Simulation summary

According to DFT (LDA), GaAl2N2As (P21) has a volume of the unit cell (Z = 2) of 161.7 Å³.

At the PET-OMat-S (machine-learned potential) level, CdHgZn2S4 (P3m1) shows a volume of the unit cell (8 atoms) of 186.3 Å³.

According to PBE+D3(BJ), ZrS₂ (zirconium(IV) sulfide) (P6₃/mmc) has a volume of the unit cell (Z = 2) of 129.6 Å³ and a volume per atom of 21.60 Å³.

According to DFT-PBE, WVSi₄ (C2/m) has a volume of the unit cell of 159.9 Å³ and a number of formula units Z of 2.

At the DFT-PBEsol level, TaZrC₂ (R3̄m) shows a volume of the unit cell (hexagonal axes, 12 atoms) of 140.9 Å³.

At the DFT-r2SCAN level, AlGa₂As₃ (Pmm2) shows a volume of the unit cell (Z = 2) of 273.6 Å³ and a volume per atom of 22.80 Å³.

According to r2SCAN+U, MnGeO₅B (P2₁/c) has a volume of the unit cell (32 atoms) of 293.8 Å³.

At the rev-vdW-DF2 level, AlSb₂BiTe₅ (P3m1) shows a volume of the unit cell of 282.4 Å³ and a number of atoms in the cell of 9.

According to r2SCAN+SOC, PtLi₃ (Fm3̄m) has a volume of the unit cell (16 atoms) of 219.4 Å³.

According to PET-OMat-S (machine-learned potential), SnPb₂CaTe₄ (P2/m) has a volume of the unit cell (8 atoms) of 274.3 Å³ and a volume per atom of 34.29 Å³.

At the DFT-r2SCAN level, L21 MnRh₂Si shows a volume of the unit cell of 210.4 Å³ and a number of atoms in the cell of 16.

At the DFT-PBEsol level, Hg₄Be₂Se₅Te (P3m1) shows a volume of the unit cell of 305.6 Å³ and a number of formula units Z of 1.